Simulation summary

Within r2SCAN+rVV10, MnCoP in P4/nmm, no. 129 is found to have a density of 6.71 g/cm³, an energy above competing phases of 48 meV/atom, a cohesive energy of 4.62 eV/atom and a states at Fermi level of 0.55 per eV per atom.

Within r2SCAN+U, KCuNiF6 in R-3m, no. 166 is found to have a density of 3.93 g/cm³ and an energy above competing phases of 16 meV/atom.

LiSnP in P4/nmm, no. 129 was studied in r²SCAN, where its density equals 3.900 g/cm³, its mean distance to the nearest neighbour equals 2.479 Å, its lattice constant a equals 3.833 Å, its lattice constant c equals 9.079 Å and its mean distance from the Li site to its 6 nearest neighbours equals 2.850 Å.

MgPb5 in Cmcm, no. 63 was studied in r²SCAN, where its density equals 7.58 g/cm³, its energy above competing phases equals 188 meV/atom, its cohesive energy equals 2.49 eV/atom and its states at Fermi level equals 0.30 per eV per atom.

NaBO2 in R-3c was studied in r²SCAN, where its density equals 2.54 g/cm³, its energy above competing phases equals -27 meV/atom and its cohesive energy equals 5.67 eV/atom. In experiments on NaBO2 (R-3c), the density is 2464 kg/m³ (298 K).

Within r²SCAN, Bi2O2Te in I4/mmm, no. 139 is found to have a density of 9.43 g/cm³, an energy above competing phases of -7 meV/atom and a cohesive energy of 3.46 eV/atom.

AcIr3In2 in P6/mmm was studied in PBE, where its density equals 13.62 g/cm³, its energy above competing phases equals 76 meV/atom, its cohesive energy equals 5.33 eV/atom and its states at Fermi level equals 0.73 per eV per atom.

TlAgTe in P63/mmc was studied in r2SCAN+rVV10, where its density equals 8.35 g/cm³, its cohesive energy equals 2.90 eV/atom and its states at Fermi level equals 0.002 per eV per atom.

Within r2SCAN+U, Fe2O3 in P-1, no. 2 is found to have a density of 4.85 g/cm³ and an energy above competing phases of 63 meV/atom. Experiment gives Fe2O3 (haematite, R-3c) a density of 5.2 g/cm³.

Within r2SCAN+U, Mo2HF7 in I41md is found to have a density of 3.22 g/cm³ and an energy above competing phases of 46 meV/atom.

AgI2 in R-3m, no. 166 was studied in r2SCAN+rVV10, where its density equals 5.04 g/cm³, its energy above competing phases equals 80 meV/atom and its cohesive energy equals 2.12 eV/atom.

Within PBEsol, SrRh2Bi2 in P3221, no. 154 is found to have a density of 9.08 g/cm³ and a states at Fermi level of 0.225 per eV per atom.

Within r²SCAN, Pt5P2 in C2/c, no. 15 is found to have a density of 15.91 g/cm³, an energy above competing phases of -104 meV/atom, a cohesive energy of 5.47 eV/atom and a states at Fermi level of 0.40 per eV per atom.

Within HSEsol, LiSiP in Cmcm, no. 63 is found to have a density of 2.09 g/cm³ and an energy above competing phases of 103 meV/atom.

Within rev-vdW-DF2, AuCl in I41/amd is found to have a density of 7.68 g/cm³. In experiments on it, the density is 7.6 g/cm³.

Ti3Co4Ge3 in Imm2 (no spin) was studied in r²SCAN, where its density equals 7.35 g/cm³, its cohesive energy equals 4.98 eV/atom and its states at Fermi level equals 0.173 per eV per atom.

CrVO5 in P4/n, no. 85 was studied in r2SCAN+U, where its density equals 3.45 g/cm³ and its energy above competing phases equals 29 meV/atom.

LiVMoO4 in Imma, no. 74 was studied in r²SCAN, where its density equals 4.94 g/cm³ and its cohesive energy equals 5.61 eV/atom.

CaY2O4 in Cmcm, no. 63 was studied in r²SCAN, where its density equals 4.74 g/cm³, its energy above competing phases equals 74 meV/atom and its cohesive energy equals 6.71 eV/atom.

BaRu2P2 in I4/mmm, no. 139 was studied in optB86b-vdW, where its density equals 6.80 g/cm³, its energy above competing phases equals -215 meV/atom and its states at Fermi level equals 0.33 per eV per atom.

Within r²SCAN, TlScS2 in R-3m, no. 166 is found to have a density of 5.58 g/cm³.

InHBr2 in Immm, no. 71 was studied in r²SCAN, where its density equals 4.54 g/cm³ and its cohesive energy equals 2.46 eV/atom.

Li2Ni2MoO5 in P-1, no. 2 was studied in r2SCAN+U, where its density equals 5.48 g/cm³ and its energy above competing phases equals 47 meV/atom.

NaNi2Bi2 in P-3m1, no. 164 (spin polarization neglected) was studied in r²SCAN, where its density equals 8.95 g/cm³, its cohesive energy equals 2.86 eV/atom and its states at Fermi level equals 0.572 per eV per atom.